Within r2SCAN+rVV10, against HSE06's band edges, the point defect Sn_Se in ordered Mg0.5Zn0.5Se [P-4m2] is found to have a defect's donor level, below the conduction-band bottom of 1.63 eV, a defect's acceptor level, above the valence-band top of 2.02 eV and a defect's deepest level, from the nearer band edge of 1.31 eV.
Within r2SCAN meta-GGA, W2LaB6 [Immm] is found to have a width of hyperbolic range of 0.00 eV and a mean interband ε2 from 800 to 2500 nm of 36.
Within r2SCAN meta-GGA, IrNbB3 [Cmcm] is found to have a formation energy of -0.53 eV per atom.
Within r2SCAN+U, Nb6UKCl18 [R3] is found to have a mean Bader basin volume (K) of 23.8 Å³, a mean Bader basin volume (U) of 21.9 Å³, a mean Bader basin volume (Nb) of 13.8 Å³ and a mean Bader basin volume (Cl) of 28.6 Å³.